Simulation summary

Q: What does r2SCAN+rVV10 give for Pt2Te4Cl in R-3m?
A: The density of states at the Fermi level is 0.25 per eV per atom.